crystal & space group & case & method & remark & result \\
\hline
CrGaPt$_6$ & P4/mmm & - & DFT (r2SCAN) & - & states at the Fermi level per eV per atom of its element (Cr 3d) 2.35; states at the Fermi level per eV per atom of its element (Pt 5d) 1.05; states at the Fermi level per eV per atom of its element (Ga 4s) 0.047; states at the Fermi level per eV per atom of its element (Ga 4p) 0.15 \\
B$_3$CsO$_7$Si & Pna2$_1$ & - & DFT (r2SCAN) & - & largest shear thickness coupling k2 0.5 %; largest clamped film e31f 0.11 C/m²; largest harvesting figure 0.24 GPa \\
Ba$_2$Mg$_{16}$Zn & R3m & - & DFT (r2SCAN) & - & calculated band gap 0.00 eV \\
Ba4AuBi2 & R-3m & - & r²SCAN+rVV10 & - & states at the Fermi level 0.65 per eV per atom \\
BaFeIrO$_6$ & P312 & - & r²SCAN+U & - & largest spin moment within a sphere 3.83 μB \\
AgMg$_4$Y & P$\bar{6}$2m & - & DFT (r2SCAN) & - & reflectance (450 nm) 60 %; reflectance (550 nm) 66 %; reflectance (633 nm) 66 %; reflectance (650 nm) 66 % \\
P42/mnm SnO2(100) on P-3m1 La2O2S(01-11) & - & - & r²SCAN+rVV10 with HSE06 band edges & - & valence offset (film less substrate) -2.30 eV; conduction offset (film less substrate) -3.53 eV \\
Ti$_{0.53}$Nb$_{0.47}$O$_{2.235}$ glass & - & - & r²SCAN+rVV10 & a learned potential made the glass & density 4.248 g/cm³; Young's modulus 94.011 GPa; mean coordination of the cations 5.689; mean bond length 1.956 Å; formation energy -3.062 eV/atom \\
Ag$_4$Fe$_{11}$MnNi$_2$Pd$_2$ & I4mm & - & PET-OMat-S (machine-learned potential) & - & lowest optical phonon at the zone centre (negative if imaginary) 49.34 cm⁻¹ \\
ZrVGe & I4/mmm & - & DFT (r2SCAN) & - & nearest neighbours (V–Ge) 2.64 Å; nearest neighbours (Zr–Ge) 2.75 Å \\
PtCoO$_2$(01$\bar{1}$2)/Cr(110) interface & - & - & r²SCAN+rVV10 & this method failed its lab check & work of separation 3.48 J/m²; work of adhesion (at most twice the metal's surface energy) 3.48 J/m²; contact angle 84 degrees \\
Ca$_2$Ga$_2$O$_5$ & Ima2 & point defect P$_\text{Ga}$ (6-fold site), sublattice concentration 1/8 & r²SCAN+SOC & - & substitution energy 3.07 eV \\